{"formula": "Sr₂NiAuAs₂", "sg": "P6̄m2, no. 187", "xc": "r²SCAN", "orbital-resolved DOS at EF for Sr 4d (eV⁻¹ per Sr atom)": 0.13, "orbital-resolved DOS at EF for Ni 3d (eV⁻¹ per Ni atom)": 1.27, "orbital-resolved DOS at EF for Au 5d (eV⁻¹ per Au atom)": 0.060, "orbital-resolved DOS at EF for As 4s (eV⁻¹ per As atom)": 0.012, "orbital-resolved DOS at EF for As 4p (eV⁻¹ per As atom)": 0.31}
{"formula": "K₂NpI₂Cl₄", "sg": "C2/m, no. 12", "xc": "r2SCAN+rVV10", "crystal binding energy relative to isolated atoms [eV per atom]": 3.63, "mass density [g/cm3]": 3.82, "ΔEf with SOC [eV per atom]": -1.988}
{"formula": "NiIn₂", "sg": "Fm3̄m, no. 225", "xc": "r²SCAN", "electron-phonon coupling strength": 0.27, "percentage of the electron-phonon coupling constant λ from the three lowest branches [%]": 38, "superconducting critical temperature Tc [K]": 0.00, "anisotropic Tc [K]": 0.00, "electronic specific heat coefficient γ including electron-phonon enhancement [mJ/(K² mol of formula units)]": 3.9, "electronic density of states N(EF) for both spin directions [per eV per atom]": 0.43}
{"formula": "CaAgTi(PO₄)₃", "sg": "R3c, no. 161", "xc": "HSE06", "calculated direct band gap [eV]": 2.14}
{"formula": "CaCuScSe₃", "sg": "Cmcm, no. 63", "xc": "r2SCAN shifted to the HSE06 gap", "refractive index at 589 nm for light polarized along a": 3.12, "n (E ∥ b, λ = 589 nm)": 3.11, "index of refraction along c at a wavelength of 589 nm": 3.20}
{"formula": "ZrSeS", "sg": "P3m1, no. 156", "case": "geometry from r2SCAN plus rVV10 nonlocal correlation", "xc": "DD-RSH-CAM with spin-orbit coupling", "calculated direct band gap [eV]": 2.02}
{"formula": "Ba₄Bi₂O", "sg": "P2₁/m, no. 11", "case": "valence-band holes", "xc": "HSE06 + SOC", "Seebeck coefficient at 300 K and a carrier concentration of 1e+18 cm⁻³ [uV/K]": 400, "Seebeck coefficient at 300 K and a carrier concentration of 1e+19 cm⁻³ [uV/K]": 216, "Seebeck coefficient at 300 K and a carrier concentration of 1e+20 cm⁻³ [uV/K]": 84}
{"formula": "kagome CsTi₃Bi₅", "xc": "HSEsol", "heat of formation [eV per atom]": -0.39}
{"formula": "YCuOTe", "sg": "P4/nmm, no. 129", "xc": "LDA", "volume per atom [A^3/atom]": 17.3}
{"formula": "SrLaCuTe₃", "sg": "Cmcm, no. 63", "xc": "HSE06", "calculated band gap [eV]": 1.36}
{"formula": "RhCu₅Au₂", "sg": "I4/mmm, no. 139", "xc": "r²SCAN", "Rh 4d orbital occupancy per atom": 8.7, "occupied Rh 4d band centre relative to EF [eV]": -2.20, "Cu 3d orbital occupancy per atom": 9.8, "occupied Cu 3d band centre relative to EF [eV]": -2.65, "Au 5d orbital occupancy per atom": 9.7, "occupied Au 5d band centre relative to EF [eV]": -4.99}
{"formula": "RbCuO₂(1 0 0) slab", "sg": "C2/c, no. 15", "case": "film 9.6 angstroms in thickness", "xc": "GGA-PBEsol", "surface formation energy [J m⁻²]": 0.50}
{"formula": "ScZrIn2", "sg": "Cmmm", "xc": "r²SCAN", "Sc–In nearest-neighbor distance [Å]": 3.14, "Zr–In nearest-neighbor distance [Å]": 3.14}
{"formula": "Cs₂MgH₄", "sg": "Pnma, no. 62", "xc": "r²SCAN", "highest phonon frequency ω_max [cm^-1]": 1349, "DOS-weighted average phonon frequency ωav [cm^-1]": 463, "Debye temp. (from avg. phonon frequency) [K]": 888, "maximum phonon gap [cm^-1]": 446, "zero-point vibrational energy [meV/atom]": 86.1, "mass-specific isochoric heat capacity at 298 K [kJ/(kg K)]": 0.403}
{"formula": "ScBO₃(101̄4) on a BaGeF₆(011̄2) substrate", "xc": "r2SCAN+rVV10 with HSE06 band edges", "valence band step from BaGeF₆ to ScBO₃ [eV]": 2.56, "conduction band step from BaGeF₆ to ScBO₃ [eV]": 0.320}
{"formula": "Li2PbThS4", "sg": "P2/m", "xc": "r2SCAN shifted to the HSE06 gap", "calculated absorption edge offset above Eg [eV]": 1.02, "direct optical absorption onset E_onset at 10 μm⁻¹ [eV]": 3.63, "α_dir(589 nm) [per μm]": 0.00, "theoretical maximum power conversion efficiency of a 0.5 μm thick solar cell from direct absorption [%]": 3.2}
{"formula": "palladium (Pd)", "sg": "R3̄m, no. 166", "xc": "r²SCAN", "orbital-resolved DOS at EF for Pd 4d (eV⁻¹ per Pd atom)": 1.20}
{"formula": "FrK₅Br₆", "sg": "C2/m, no. 12", "xc": "r2SCAN+rVV10 shifted to the HSE06 gap", "direct optical absorption onset E_onset at 1 μm⁻¹ [eV]": 5.48, "calculated absorption edge offset above Eg [eV]": 0.05, "direct optical absorption onset E_onset at 10 μm⁻¹ [eV]": 6.26, "α_dir(589 nm) [per μm]": 0.00, "theoretical maximum power conversion efficiency of a 0.5 μm thick solar cell from direct absorption [%]": 0.0}
{"formula": "palladium sulfate (PdSO₄)", "sg": "C2/c, no. 15", "case": "Liᵢ center", "xc": "r2SCAN with HSE06 band edges", "remark": "further charges may be stable", "(+/0) charge transition level above the VBM [eV]": 1.90, "(+/0) charge transition level below the CBM [eV]": 1.25}
{"formula": "Ca₂ZnPN", "sg": "P2₁/m, no. 11", "case": "600 K", "xc": "r²SCAN", "a-axis lattice thermal conductivity of a single 100 nm grain [W/m-K]": 2.0, "κL along b in a single 100 nm grain [W/m-K]": 2.7, "κL ∥ c (within one 100 nm grain) [W/m-K]": 1.4}
{"formula": "Cs2PoI6", "sg": "Fm-3m", "xc": "r2SCAN+rVV10", "bulk modulus divided by modulus of rigidity": 1.88, "longitudinal elastic wave velocity (vl) [km s⁻¹]": 2.15, "transverse sound velocity [km s⁻¹]": 1.20, "Debye-averaged speed of sound [km s⁻¹]": 1.34, "ΘD [K]": 112, "minimum lattice thermal conductivity κ_min [W/m-K]": 0.20}
{"formula": "ErHCl", "sg": "R3̄m, no. 166", "case": "n-type carriers", "xc": "HSE06", "Seebeck coefficient at 900 K and a carrier concentration of 1e+18 cm⁻³ [uV/K]": -33, "Seebeck coefficient at 900 K and a carrier concentration of 1e+19 cm⁻³ [uV/K]": -33, "Seebeck coefficient at 900 K and a carrier concentration of 1e+20 cm⁻³ [uV/K]": -36, "Seebeck coefficient at 900 K and a carrier concentration of 1e+21 cm⁻³ [uV/K]": -49}
{"formula": "Rb₃SbS₃", "sg": "P2₁3, no. 198", "xc": "r2SCAN+rVV10 and r2SCAN", "11 component of the elastic stiffness tensor in Voigt notation [GPa]": 29.4, "12 component of the elastic stiffness tensor in Voigt notation [GPa]": 11.2, "44 component of the elastic stiffness tensor in Voigt notation [GPa]": 8.2}
{"formula": "polar orthorhombic hafnium oxide", "sg": "Pca2₁, no. 29", "case": "(Sr_Hf–Sr_Hf) defect complex", "xc": "r²SCAN", "remark": "the host may rearrange around Sr_Hf–Sr_Hf(+2); the host may rearrange around Sr_Hf(+1)", "Eb (> 0 is attractive) for Sr_Hf⁺ + Sr_Hf⁺ → (Sr_Hf–Sr_Hf)²⁺ [eV]": 0.13}
{"formula": "Y3AlC3", "sg": "Pmma", "xc": "HSE06", "calculated band gap [eV]": 0.00}
{"formula": "Y₂PdTe", "sg": "R3̄m, no. 166", "xc": "r2SCAN+rVV10", "main component Vzz of the EFG tensor at Te [×10²¹ V/m²]": 5.38, "tellurium electric field gradient (EFG) asymmetry parameter": 0.00}
{"formula": "Ba₃SrMo₄O₁₆", "sg": "P4̄, no. 81", "xc": "r2SCAN+U", "shear modulus of elasticity [GPa]": 28, "elastic modulus [GPa]": 73}
{"formula": "cadmium telluride (CdTe)", "sg": "I4/m, no. 87", "xc": "r2SCAN+rVV10", "Cd 4d orbital occupancy per atom": 10, "centre of gravity of the occupied Cd 4d states with respect to the top of the valence band [eV]": -8.42, "Te 5s orbital occupancy per atom": 1.9, "centre of gravity of the occupied Te 5s states with respect to the top of the valence band [eV]": -10.73, "Te 5p orbital occupancy per atom": 5.1, "centre of gravity of the occupied Te 5p states with respect to the top of the valence band [eV]": -1.93}
{"formula": "SrCa6Mg", "sg": "Amm2", "xc": "r²SCAN", "volume per atom [A^3/atom]": 41.8}
{"formula": "Ag₂PbNpBr₈", "sg": "P1̄, no. 2", "xc": "r2SCAN+rVV10", "energy above hull (E_hull) [meV/atom]": 29, "crystal binding energy relative to isolated atoms [eV per atom]": 3.24, "mass density [g/cm3]": 5.71, "ΔEf with SOC [eV per atom]": -1.030}
{"formula": "Sb₄SSeTe₄", "sg": "Cm, no. 8", "xc": "LDA", "electron effective mass [m_e]": 0.17}
{"formula": "Al₃AsSb₂", "sg": "Pmm2, no. 25", "xc": "HSEsol", "calculated lowest direct bandgap [eV]": 1.217, "harmonic mean of the directional hole effective masses [m_e]": 0.294}